DFT results

DFT-r2SCAN predicts that the (0001) face of Y3Mg2TiS8 (space group R-3m) (terminated by half a plane of Ti, with Mg beneath) has a μ_loc (topmost Ti atoms) of 0.90 μ_B.

an optimally tuned hybrid (PBE-based, with a spin-orbit correction) predicts that zircon-type NbBO4 has a computed band gap indirectness (E_dir − Eg) from the optimally tuned hybrid of 0.04 eV.

DFT-r2SCAN predicts that ScAl2 (space group P63/mmc) has an average Bader volume per Sc atom of 12.8 Å³ and an average Bader volume per Al atom of 20.6 Å³.

DFT-r2SCAN gives CaMo2O7 (space group P21) a Pugh's ratio B/G of 1.76, a longitudinal wave velocity of 3.61 km s⁻¹, a shear sound velocity of 2.06 km s⁻¹, an average elastic wave velocity vm of 2.29 km s⁻¹, a Debye temperature (ΘD) of 257 K and a minimum lattice thermal conductivity κ_min of 0.61 W/(m·K).

r²SCAN+rVV10 with HSE06 band edges predicts that hexagonal molybdenum ditelluride (0001) contacted by Ti2InN (0001) (remark: this method failed a lab check: a barrier's change between two metals on one substrate) has a Schottky barrier height for electrons of 0.42 eV and a Schottky barrier height for holes of 0.78 eV.

r²SCAN+rVV10 predicts that NbV2S6 (space group C2/m) has a NN V–S separation of 2.30 Å and a NN Nb–S separation of 2.45 Å.

DFT-r2SCAN gives crystalline Ru3Pt on a-ZrO2, with 2 O/nm² at the interface (remark: a learned potential made the glass) a work function of the separated electrode of 5.653 eV and an unrelaxed Wad of 1.543 J m-2.

DFT-r2SCAN gives Cs2PtHgH6 (space group P-3m1) a mean net atomic charge of Cs from Bader analysis of 0.83 e, a mean net atomic charge of Pt from Bader analysis of 0.12 e, a mean net atomic charge of Hg from Bader analysis of -0.04 e and a mean net atomic charge of H from Bader analysis of -0.29 e.

DFT-HSE06 predicts that CeHf3O8 (space group P-1) has a computed band gap of 3.9 eV.

HSE12 gives TiCuGa2 (space group Cmcm) (on the lattice of ScCuGa2) a computed band gap of 0.0 eV.

DFT-r2SCAN gives Ta2Ru3Ge (space group P4/mmm) an absolute value of eQV_zz/h at the germanium nucleus of 18.6 MHz and a highest ν_NQR(Ge) of 3.10 MHz.

r²SCAN+rVV10 gives C15H22AlNO (space group P-1) a modulus of rigidity (G) of 4.3 GPa, an E of 11.4 GPa, a Poisson coefficient of 0.33, a ρ of 1.22 g/cm^3, a bulk modulus (K) of 10.4 GPa and an A^U of 3.9.